r2SCAN + spin-orbit coupling run on lanthanum hafnium tantalum oxide LaHfTaO6 (space group P-31c), electron carriers finished: S (600 K, doping 1e+18 cm⁻³) = -810 μV/K, S (600 K, doping 1e+19 cm⁻³) = -611 μV/K, S (600 K, doping 1e+20 cm⁻³) = -413 μV/K, S (600 K, doping 1e+21 cm⁻³) = -217 μV/K
r2SCAN + spin-orbit coupling run on Mg2ZnO3 (space group P-3m1), electrons finished: S (600 K, doping 1e+18 cm⁻³) = -445 μV/K, S (600 K, doping 1e+19 cm⁻³) = -252 μV/K, S (600 K, doping 1e+20 cm⁻³) = -92 μV/K
r2SCAN + spin-orbit coupling run on barium calcium tungsten oxide Ba2CaWO6 (space group Fm-3m), free holes finished: S (600 K, doping 1e+18 cm⁻³) = 828 μV/K, S (600 K, doping 1e+19 cm⁻³) = 630 μV/K, S (600 K, doping 1e+20 cm⁻³) = 432 μV/K, S (600 K, doping 1e+21 cm⁻³) = 234 μV/K
r2SCAN + spin-orbit coupling run on La3NbO7 (space group Cmcm), holes finished: S (600 K, doping 1e+18 cm⁻³) = 712 μV/K, S (600 K, doping 1e+19 cm⁻³) = 513 μV/K, S (600 K, doping 1e+20 cm⁻³) = 317 μV/K, S (600 K, doping 1e+21 cm⁻³) = 136 μV/K
r2SCAN + spin-orbit coupling run on La2GeI2 (space group R-3m), electrons (remark: The undoped crystal's own electrons and holes change the coefficient by 10 μV/K or more up to 10¹⁹ per cm³ at 600 K and up to 10²⁰ at 900 K, and the second set's often at heavier doping and lower temperature too. Those values hang on the gap, and on giving electrons and holes the same relaxation time. r2SCAN usually makes a gap too narrow. HSE06 gives these bands a gap of 0.60 eV) finished: S (600 K, doping 1e+18 cm⁻³) = -366 μV/K, S (600 K, doping 1e+19 cm⁻³) = -436 μV/K, S (600 K, doping 1e+20 cm⁻³) = -253 μV/K, S (600 K, doping 1e+21 cm⁻³) = -72 μV/K
r2SCAN + spin-orbit coupling run on silver zinc gallium selenide AgZnGaSe3 (space group Cm), free holes (remark: The undoped crystal's own electrons and holes change the coefficient by 10 μV/K or more up to 10¹⁸ per cm³ at 600 K and up to 10¹⁹ at 900 K, and the second set's often at heavier doping and lower temperature too. Those values, of which some even have their sign reversed, hang on the gap, and on giving electrons and holes the same relaxation time. r2SCAN usually makes a gap too narrow. HSE06 gives these bands a gap of 1.14 eV) finished: S (600 K, doping 1e+18 cm⁻³) = 586 μV/K, S (600 K, doping 1e+19 cm⁻³) = 442 μV/K, S (600 K, doping 1e+20 cm⁻³) = 245 μV/K, S (600 K, doping 1e+21 cm⁻³) = 68 μV/K
r2SCAN + spin-orbit coupling run on HgGeSe (space group C2/m), free holes (remark: The undoped crystal's own electrons and holes change the coefficient by 10 μV/K or more up to 10²⁰ per cm³ at 300 K, up to 10²⁰ at 600 K and up to 10²⁰ at 900 K, and the second set's often at heavier doping and lower temperature too. Those values, of which some even have their sign reversed, hang on the overlap, and on giving electrons and holes the same relaxation time. r2SCAN can close a real gap. HSE06 gives these bands no gap) finished: S (600 K, doping 1e+18 cm⁻³) = -31 μV/K, S (600 K, doping 1e+19 cm⁻³) = -31 μV/K, S (600 K, doping 1e+20 cm⁻³) = -27 μV/K, S (600 K, doping 1e+21 cm⁻³) = 20 μV/K
r2SCAN + spin-orbit coupling run on Ti3O5(OH)2 (space group C2/m), holes (remark: The holes are so heavy that they may hop rather than move in bands, which the calculation assumes) finished: S (600 K, doping 1e+18 cm⁻³) = 844 μV/K, S (600 K, doping 1e+19 cm⁻³) = 645 μV/K, S (600 K, doping 1e+20 cm⁻³) = 447 μV/K, S (600 K, doping 1e+21 cm⁻³) = 249 μV/K
HSE06 + spin-orbit coupling run on titanium oxide TiO2 (space group Pnma), electron carriers finished: S (600 K, doping 1e+18 cm⁻³) = -760 μV/K, S (600 K, doping 1e+19 cm⁻³) = -561 μV/K, S (600 K, doping 1e+20 cm⁻³) = -363 μV/K, S (600 K, doping 1e+21 cm⁻³) = -170 μV/K
HSE06 + spin-orbit coupling run on lithium vanadium nitride Li7VN4 (space group P42/nmc), electron carriers finished: S (600 K, doping 1e+18 cm⁻³) = -661 μV/K, S (600 K, doping 1e+19 cm⁻³) = -463 μV/K, S (600 K, doping 1e+20 cm⁻³) = -266 μV/K, S (600 K, doping 1e+21 cm⁻³) = -94 μV/K
r2SCAN + spin-orbit coupling run on Sn(BF4)2 (space group C2/m), free holes finished: S (600 K, doping 1e+18 cm⁻³) = 756 μV/K, S (600 K, doping 1e+19 cm⁻³) = 557 μV/K, S (600 K, doping 1e+20 cm⁻³) = 359 μV/K, S (600 K, doping 1e+21 cm⁻³) = 164 μV/K
r2SCAN + spin-orbit coupling run on LiTlHPO3 (space group C2), free holes finished: S (600 K, doping 1e+18 cm⁻³) = 797 μV/K, S (600 K, doping 1e+19 cm⁻³) = 598 μV/K, S (600 K, doping 1e+20 cm⁻³) = 400 μV/K, S (600 K, doping 1e+21 cm⁻³) = 202 μV/K